Calculated properties

With r²SCAN, we obtain for the Si 2p XPS peak of lutetium disilicate [C2/m] (reference: silicon, in space group 227) a binding energy from the valence band top of 99.45 eV, a binding energy shift of 0.66 eV, an initial state part of the shift of -1.58 eV and a screening part of the shift of 2.25 eV.
With r²SCAN, we obtain for NiSn4 [P4/mmm] a colour CIELAB (L*) of 87, a colour CIELAB (a*) of 2, a colour CIELAB (b*) of 2 and a colour CIELAB (C*) of 2.